Mo0.5Cr1.5B (I4/mcm), random alloy
functional: r2SCAN
volume: 10.0 Å³ per atom

NaVHP2O8 (Pc)
functional: r²SCAN+U
free path beyond which half of the heat is carried at 300 K by the Boltzmann equation in r2SCAN+U: 12.6 nm
share of the heat-carrying phonons' scattering that is by four-phonon collisions at 300 K by the Boltzmann equation in r2SCAN+U: 17.0 %

IrSr (R-3m)
functional: r²SCAN+rVV10
calculated band gap: 0.00 eV

CuV(PO4)2 (P21/m)
functional: r2SCAN
energy above hull: 35 meV/atom
cohesive energy: 5.32 eV/atom
density: 3.75 g/cm³

Al6NbZr (Cmmm)
functional: PBEsol
formation energy: -0.45 eV per atom

ZnCrN2 (Pna21)
functional: r2SCAN
nearest neighbours (Cr–N): 1.85 Å
nearest neighbours (Zn–N): 2.02 Å

TaO5As (Pnma)
functional: r2SCAN
bulk over shear modulus: 2.77
longitudinal sound speed: 5.99 km/s
transverse sound speed: 2.96 km/s
mean sound speed: 3.32 km/s
Debye temperature: 394 K
minimum lattice thermal conductivity: 1.1 W/(m K)

AgZrMg4 (P4/mmm)
functional: LDA
density of states within about 0.2 eV of the Fermi level: 0.546 states/eV per atom

Hg2PdMg (I4/mmm)
functional: r2SCAN
volume: 18.4 Å³ per atom

NiAl4 (I4/mmm)
functional: PBEsol
formation energy: -0.27 eV per atom

SrRuRhB2 (I-4m2)
functional: r2SCAN
states at the Fermi level: 0.33 per eV per atom

Rh4P4Se3S (R3)
functional: r2SCAN
hole mass (harmonic mean over directions): 0.385 m_e
median energy of the optical transitions: 3.414 eV
energy of mixing from RhPSe and RhPS in the P213 structure: 10.34 meV/atom